## copper magnesium aluminum selenide (CuMg$_2$AlSe$_4$) [I-42m, No. 121]
full matrix elements in PBEsol, on HSE06's bands results
electron mobility from full matrix elements: 530 cm²/(V s)